Formula	Symmetry	Theory	Bulk elastic modulus [GPa]
monoclinic Al2 Ba2 La1 Sb4	C2/m	r²SCAN+rVV10	39
rhombohedral Ni3 Sn4	R-3m	r2SCAN meta-GGA	112